Computed values

Ruddlesden-Popper barium orthostannate [I4/mmm] by PBEsol => conventional cell volume 230.0 Å³, number of atoms in the cell 14, volume per atom 16.43 Å³